DFT results

r²SCAN+rVV10 run on tetragonal Ba₄SbPO (space group No. 107) finished: 3p orbital population per P atom (occupied states) = 4.8, phosphorus 3p band centre (filled states only, valence band top at zero) = -0.94 eV, 2p orbital population per O atom (occupied states) = 5.3, oxygen 2p band centre (filled states only, valence band top at zero) = -2.94 eV
r²SCAN+rVV10 run on tetragonal SrSbS₂F (space group No. 129) finished: 5s orbital population per Sb atom (occupied states) = 1.9, antimony 5s band centre (filled states only, valence band top at zero) = -8.81 eV, 5p orbital population per Sb atom (occupied states) = 2.0, antimony 5p band centre (filled states only, valence band top at zero) = -3.92 eV, 3p orbital population per S atom (occupied states) = 4.8, sulfur 3p band centre (filled states only, valence band top at zero) = -2.72 eV
r²SCAN+U+rVV10 run on monoclinic MnKFrCl₄ (space group No. 11) finished: 3p orbital population per K atom (occupied states) = 6.0, potassium 3p band centre (filled states only, valence band top at zero) = -12.19 eV, 3d orbital population per Mn atom (occupied states) = 5.2, manganese 3d band centre (filled states only, valence band top at zero) = -2.49 eV, 3p orbital population per Cl atom (occupied states) = 5.7, chlorine 3p band centre (filled states only, valence band top at zero) = -1.91 eV
r2SCAN meta-GGA run on orthorhombic CrHf₃B₇ (space group No. 63) finished: 5d orbital population per Hf atom (occupied states) = 3.0, occupied Hf 5d band centre relative to E_F = -3.89 eV, 3d orbital population per Cr atom (occupied states) = 5.1, occupied Cr 3d band centre relative to E_F = -2.90 eV, 2p orbital population per B atom (occupied states) = 2.5, occupied B 2p band centre relative to E_F = -5.21 eV
r2SCAN meta-GGA run on rhombohedral ZnPtNi₂Sc₄ (space group No. 166) finished: 3d orbital population per Zn atom (occupied states) = 9.9, occupied Zn 3d band centre relative to E_F = -7.47 eV
r2SCAN meta-GGA run on tetragonal Al₂Ir₃Zr (space group No. 123) finished: 4d orbital population per Zr atom (occupied states) = 3.0, occupied Zr 4d band centre relative to E_F = -2.79 eV, 5d orbital population per Ir atom (occupied states) = 8.1, occupied Ir 5d band centre relative to E_F = -3.17 eV, 3p orbital population per Al atom (occupied states) = 2.2, occupied Al 3p band centre relative to E_F = -4.72 eV
r2SCAN meta-GGA run on triclinic Pb₂UO₁₀P₂ (space group No. 2) finished: 5f orbital population per U atom (occupied states) = 2.6, uranium 5f band centre (filled states only, valence band top at zero) = -2.09 eV, 3p orbital population per P atom (occupied states) = 1.0, phosphorus 3p band centre (filled states only, valence band top at zero) = -5.10 eV, 2p orbital population per O atom (occupied states) = 4.8, oxygen 2p band centre (filled states only, valence band top at zero) = -2.83 eV
r2SCAN meta-GGA run on monoclinic ZnSbF₅ (space group No. 15) finished: 2p orbital population per F atom (occupied states) = 5.7, fluorine 2p band centre (filled states only, valence band top at zero) = -3.45 eV
r²SCAN+rVV10 run on C9H7NO4Zn (space group C2/c) finished: 2p orbital population per N atom (occupied states) = 3.7, nitrogen 2p band centre (filled states only, valence band top at zero) = -4.44 eV, 1s orbital population per H atom (occupied states) = 0.7, hydrogen 1s band centre (filled states only, valence band top at zero) = -4.82 eV, 3d orbital population per Zn atom (occupied states) = 10, zinc 3d band centre (filled states only, valence band top at zero) = -4.26 eV
r2SCAN meta-GGA run on tetragonal RhMn₂Ta₃ (space group No. 123) finished: 5d orbital population per Ta atom (occupied states) = 3.9, occupied Ta 5d band centre relative to E_F = -3.13 eV, 3d orbital population per Mn atom (occupied states) = 6.0, occupied Mn 3d band centre relative to E_F = -2.21 eV, 4d orbital population per Rh atom (occupied states) = 8.2, occupied Rh 4d band centre relative to E_F = -3.58 eV
r2SCAN meta-GGA run on cubic AuCu₂Pd (space group No. 225) finished: 4d orbital population per Pd atom (occupied states) = 9.5, occupied Pd 4d band centre relative to E_F = -2.76 eV, 3d orbital population per Cu atom (occupied states) = 9.8, occupied Cu 3d band centre relative to E_F = -2.37 eV, 5d orbital population per Au atom (occupied states) = 9.7, occupied Au 5d band centre relative to E_F = -4.87 eV
r²SCAN+rVV10 run on monoclinic LaTl₃Sb₂Se₆ (space group No. 12) finished: 5s orbital population per Sb atom (occupied states) = 1.9, antimony 5s band centre (filled states only, valence band top at zero) = -8.12 eV, 5p orbital population per Sb atom (occupied states) = 2.4, 4p orbital population per Se atom (occupied states) = 4.5, selenium 4p band centre (filled states only, valence band top at zero) = -2.32 eV
r2SCAN meta-GGA run on hexagonal SnPtY (space group No. 189) finished: 4d orbital population per Y atom (occupied states) = 2.1, occupied Y 4d band centre relative to E_F = -2.82 eV, 5d orbital population per Pt atom (occupied states) = 9.0, occupied Pt 5d band centre relative to E_F = -3.74 eV, 5s orbital population per Sn atom (occupied states) = 1.3, occupied Sn 5s band centre relative to E_F = -8.08 eV
r2SCAN meta-GGA run on orthorhombic NiPuC₂ (space group No. 38) finished: 2p orbital population per C atom (occupied states) = 3.1, occupied C 2p band centre relative to E_F = -5.57 eV
r2SCAN meta-GGA run on monoclinic GaAu₆Cu₅ (space group No. 10) finished: 3d orbital population per Cu atom (occupied states) = 9.8, occupied Cu 3d band centre relative to E_F = -2.53 eV, 5d orbital population per Au atom (occupied states) = 9.7, occupied Au 5d band centre relative to E_F = -4.95 eV, 4s orbital population per Ga atom (occupied states) = 1.4, occupied Ga 4s band centre relative to E_F = -7.26 eV
r2SCAN meta-GGA run on monoclinic Bi₂KRb₃O₅ (space group No. 8) finished: 6p orbital population per Bi atom (occupied states) = 1.7, bismuth 6p band centre (filled states only, valence band top at zero) = -2.45 eV, 2p orbital population per O atom (occupied states) = 5.1, oxygen 2p band centre (filled states only, valence band top at zero) = -1.24 eV